DFT results

compound & symmetry & case & method & remark & lattice thermal conductivity along the a axis within a single 100 nm grain [W/m·K] & lattice thermal conductivity along the b axis within a single 100 nm grain [W/m·K] & intragrain lattice thermal conductivity along c for a grain size of 100 nm [W/m·K] \\
\hline
double perovskite Sr$_{2}$NdBiO$_{6}$ & - & T = 300 K & r2SCAN & - & 1.9 & 1.9 & 1.8 \\
CaNb$_{4}$O$_{11}$ & P6$_{3}$22, no. 182 & T = 300 K & r2SCAN & - & 1.5 & 1.5 & 2.2 \\
BiFeO$_{4}$ & I4$_{1}$md, no. 109 & T = 300 K & r2SCAN+U & - & 6.5 & 6.5 & 7.1 \\
tephroite (manganese(II) orthosilicate) & - & T = 300 K & r2SCAN+U & - & 1.8 & 3.5 & 3.5 \\
ZnFeF$_{4}$ & Cmmm, no. 65 & T = 300 K & r2SCAN+U & - & 4.9 & 5.0 & 7.1 \\
UVSe$_{3}$ & Pnma, no. 62 & T = 600 K & r2SCAN & - & 0.97 & 0.87 & 0.63 \\
Ba$_{2}$Sn & Pnma, no. 62 & T = 600 K & r2SCAN & - & 0.39 & 0.40 & 0.43 \\
Au$_{2}$SeS & Cm, no. 8 & T = 300 K & r2SCAN+rVV10 & - & 1.6 & 11 & 5.3 \\
MgP4 & P21/c & at 300 K & r2SCAN & - & 4.0 & 5.4 & 5.1 \\
AlVW2O8 & P2/c & at 300 K & r2SCAN+U & - & 7.3 & 5.9 & 6.2 \\
double perovskite Sr$_{2}$LuNbO$_{6}$ & - & T = 300 K & r2SCAN & - & 2.3 & 2.3 & 2.3 \\
PtSeS & C2/m & at 300 K & r2SCAN+rVV10 & - & 1.5 & 31 & 25 \\
LaY$_{7}$O$_{12}$ & I2$_{1}$2$_{1}$2$_{1}$, no. 24 & T = 300 K & r2SCAN & - & 4.5 & 4.1 & 4.3 \\
BYF (BaY$_{2}$F$_{8}$) & C2/m, no. 12 & T = 300 K & r2SCAN & - & 2.5 & 2.0 & 2.8 \\
Ca$_{3}$Lu$_{4}$O$_{9}$ & R3, no. 146 & T = 600 K & r2SCAN & - & 1.7 & 1.7 & 1.6 \\
Ba$_{5}$In$_{4}$Te$_{4}$S$_{7}$ & Imm2, no. 44 & T = 300 K & r2SCAN+rVV10 & - & 1.9 & 0.57 & 0.78 \\
Ag$_{3}$VSeS$_{3}$ & R3m, no. 160 & T = 300 K & r2SCAN+rVV10 & - & 0.84 & 0.84 & 0.80 \\
SiPN$_{3}$ & Cc, no. 9 & T = 600 K & r2SCAN & - & 18 & 19 & 18 \\
TaRh$_{2}$ & Pnma, no. 62 & T = 600 K & r2SCAN & metallic, and in good metals electrons carry most of the heat; the lattice part leaves out scattering by electrons, so may be too high & 2.3 & 1.4 & 1.7 \\
Na$_{3}$MoO$_{4}$Cl & P4/nmm, no. 129 & T = 300 K & r2SCAN & - & 1.2 & 1.2 & 1.0 \\
Nd$_{3}$WO$_{6}$(BO$_{3}$) & P6$_{3}$, no. 173 & T = 600 K & r2SCAN & - & 1.4 & 1.4 & 1.5 \\
In$_{2}$S$_{5}$ & Cc, no. 9 & T = 300 K & r2SCAN+rVV10 & - & 0.98 & 0.42 & 0.66 \\
GeAsSe & C2/m, no. 12 & T = 300 K & r2SCAN+rVV10 & - & 0.97 & 12 & 3.3 \\
Cu2MoS4 & P-42m & at 300 K & r2SCAN+rVV10 & - & 6.8 & 6.8 & 0.98 \\